Simulation summary

Task: estimate the r2SCAN result for Ti6GaP2 (P-62m).
Answer: P 3p orbital occupancy per atom 3.9 and P 3p-band center vs. E_F (occupied states) -4.15 eV

Q: What does r2SCAN give for Ca2MnPt4Si3 (P-4m2)?
A: The volume per atom is 17.7 Å3/atom.

Task: estimate the HSE06 result for Mg27Te23S4 (F-43m).
Answer: calculated E_g (direct) 2.89 eV

Task: estimate the r2SCAN result for CaMg3Rh2 (P6/mmm).
Answer: spectral reflectance R(λ) at 450 nm 50 %, spectral reflectance R(λ) at 550 nm 51 %, spectral reflectance R(λ) at 633 nm 52 % and spectral reflectance R(λ) at 650 nm 53 %

Task: estimate the r2SCAN result for GdFe5P3 (Pnma).
Answer: maximum sphere-projected spin moment 7.02 Bohr magnetons, average spin splitting within 1 eV below the valence band maximum 0.023 eV, average spin splitting within 1 eV above the conduction band minimum 0.015 eV and energy change from the most favourable altermagnetic order to the most favourable competing order 31 meV per magnetic atom

Task: estimate the r2SCAN with HSE06 band edges result for H_i in Ge(SeO3)2 (P21/c) (growth conditions giving the lowest defect formation energy).
Answer: defect formation energy at the valence band maximum (q = +1) -1.62 eV, defect formation energy at the valence band maximum (q = 0) 1.59 eV and defect formation energy at the valence band maximum (q = -1) 5.79 eV

Q: What does r2SCAN with HSE06 band edges give for Va_O in CaGe2O5 (P-1) (2i site at (0.07, 0.93, 0.25)) (remark: further charges may be stable)?
A: The full width at half maximum of the emission band at 300 K for hole capture at charge 0 is 0.74 eV.

Q: What does r2SCAN give for a single manganese impurity atom in CaLaCo4B4 (P4/mmm) (remark: it replaces Co; with a chemical potential of -0.12 eV for the replaced atom)?
A: The solution enthalpy referenced to the pure solute element is 0.68 eV.

Task: estimate the r2SCAN+SOC result for a vanadium atom occupying a Ta lattice site (site 1 of 2) in Ta2W2MoSi10 (Fmm2) (1 out of 6).
Answer: DOS within ~0.4 eV of E_F 0.215 states/eV per atom

Q: What does r2SCAN give for the (11-20) surface of ZnSe (R3m) (6.0 Å film)?
A: The mean nearest-neighbor separation is 2.395 Å, the film thickness (nucleus to nucleus) is 4.314 Å and the minimum atomic pair distance r_min is 2.368 Å.

Q: What does r2SCAN give for NiSi2 on a Ga2AsSb(001) substrate?
A: The interfacial energy γ is 0.997 J/m2.

Q: What does HSE06 give for a random alloy of AgIn0.5Al0.5O2 (R-3m)?
A: The calculated band gap in the presence of spin-orbit coupling is 2.16 eV, the smallest vertical energy gap at the Brillouin-zone points calculated is 4.28 eV and the calculated E_g bowing factor is 0.18 eV.

Task: estimate the r2SCAN+U result for the (110) facet of GaMoO4 (I41md) (terminated by 2 O over GaMo).
Answer: avg. surface energy γ_s 1.21 J/m2, position of filled surface states above the valence band edge 1.00 eV and average tensile surface stress (τ_11 + τ_22)/2 1.8 N/m

Task: estimate the r2SCAN result for Ce2PbH2 (I4/mmm).
Answer: ε_2^inter(3 eV) 13 and ε_2^inter(5 eV) 6.0

Q: What does r2SCAN + spin-orbit coupling give for positive charge carriers (holes) in LiHgPO4 (P-421m)?
A: The thermopower at 600 K for a doping level of 1e+18 cm⁻³ is 785 uV/K, the thermopower at 600 K for a doping level of 1e+19 cm⁻³ is 586 uV/K, the thermopower at 600 K for a doping level of 1e+20 cm⁻³ is 388 uV/K and the thermopower at 600 K for a doping level of 1e+21 cm⁻³ is 192 uV/K.

Task: estimate the r2SCAN result for Lu3Pd2In3 (P-62m).
Answer: net magnetic moment μ 0.00 Bohr magnetons per atom